Compound, Symmetry, Theory, Vibrational entropy at 50 K [J/(mol K)], Vibrational entropy at 100 K [J/(mol K)], Vibrational entropy at 200 K [J/(mol K)], Vibrational entropy at 298 K [J/(mol K)], Vibrational entropy at 600 K [J/(mol K)], Vibrational entropy at 1000 K [J/(mol K)]
CuZnW2O8, P1, DFT-r2SCAN, 17, 60, 152, 233, 408, 553
Y(SeO3)F, P2_1/m, DFT-r2SCAN, 16.2, 48.0, 104.4, 147.6, 238.8, 311.4